GaTi15O32 (space group C2)
functional: r²SCAN
unit cell volume (Z = 2): 982.1 Å³

Tl₂TaSBr₅ (space group I4mm, #107)
functional: PBEsol
volume of the unit cell: 524.1 Å³
number of formula units Z: 2